Calculations on FeF4 (Cmmm) with rev-vdW-DF2 (remark: not the ground state) yield a net moment per formula unit of 0.00 μB.